DFT results

| Compound | Symmetry | Theory | Result |
|---|---|---|---|
| LaZnAl11O19 | No. 186 | r2SCAN | isochoric heat capacity (50 K) 29 J/(mol K); isochoric heat capacity (100 K) 122 J/(mol K); isochoric heat capacity (200 K) 358 J/(mol K); isochoric heat capacity (298 K) 522 J/(mol K); isochoric heat capacity (600 K) 707 J/(mol K); isochoric heat capacity (1000 K) 765 J/(mol K) |
| InAl5As6 | No. 146 | r2SCAN | lowest optical phonon at the zone centre (negative if imaginary) 66.16 cm⁻¹; mean linear thermal expansion coefficient at 300 K 4.394 10⁻⁶/K; mean Grüneisen parameter at 300 K 0.615; heat capacity at constant pressure at 300 K 268.0 J/(mol K); entropy at 298.15 K 341.3 J/(mol K) |